Computed values

Q: What does r²SCAN give for Sc3NiGe2 in Pnma?
A: The bulk modulus is 95 GPa.